First-principles data

In the lab, Cu3N (Pm-3m) shows a = 3.82 Å (anti-ReO3).
Task: estimate the r2SCANh result for cubic Cu3N.
Answer: lattice constant a 3.792 Å

Task: estimate the r2SCAN shifted to the HSE06 gap result for monoclinic CsHgCdF6 in C2/m.
Answer: computed onset above band gap 0.01 eV, onset of direct absorption at 10 per μm 1.97 eV and efficiency of an ideal solar cell 0.5 μm thick by direct absorption 23.6 %